Simulation summary

tungsten molybdenum oxide (W2MoO9) [#65] by PET-MAD-S 1.6 (machine-learned potential) -> volume of the unit cell (Z = 2) 357.5 Å³
gold manganese sulfide (AuMnS2) [#166] by DFT-HSE06 (remark: doubtful: it relaxed to a cell whose proportions differ from the given one's by over 8%) -> volume of the unit cell (hexagonal axes, Z = 3) 249.1 Å³, volume per atom 20.76 Å³
Mo4S7Te [R3m] by vdW-DF3-opt1 -> volume of the unit cell (hexagonal axes, 36 atoms) 674.7 Å³, volume per atom 18.74 Å³
B2 RuHf by DFT-PBEsol -> volume of the unit cell 32.89 Å³, number of formula units Z 1
Ta4VFe5 intermetallic [#123] by MACE-MPA-0 (machine-learned potential) -> volume of the unit cell (10 atoms) 138.2 Å³
nickel manganese oxide (Ni2Mn3O8) [#2] by DFT-PBE -> volume of the unit cell 125.8 Å³, number of formula units Z 1, volume per atom 9.680 Å³
BaSrCa2Bi2O [I4mm] by DFT-r2SCAN -> volume of the unit cell (Z = 2) 424.7 Å³
PdSn4 intermetallic [#68] by DFT-PBEsol -> volume of the unit cell (20 atoms) 471.3 Å³
Al3P2As [Imm2] by DFT-PBEsol -> volume of the unit cell 254.5 Å³, number of atoms in the cell 12
mercury indium oxide (HgInO2) [#99] by PBE+D3(BJ) -> volume of the unit cell 65.13 Å³, number of atoms in the cell 4, volume per atom 16.28 Å³
Ga5Nb6Ge2Si5 [#51] by DFT-r2SCAN -> volume of the unit cell 561.2 Å³, number of formula units Z 2, volume per atom 15.59 Å³
HfFe3 [R-3m] by DFT-PBEsol -> volume of the unit cell (hexagonal axes) 476.4 Å³, number of formula units Z 9, volume per atom 13.23 Å³
TiRu3 intermetallic [#139] by PET-OMAD-S (machine-learned potential) -> volume of the unit cell (Z = 2) 110.1 Å³, volume per atom 13.76 Å³
ZnHgSeSO8 [#6] by PW91 -> volume of the unit cell 154.7 Å³, number of formula units Z 1, volume per atom 12.89 Å³
BaAu2SbSe4 [I222] by r²SCAN+rVV10 -> volume of the unit cell (Z = 2) 464.8 Å³
Y2MgSn2 [P4/mbm] by DFT-r2SCAN -> volume of the unit cell 264.3 Å³, number of formula units Z 2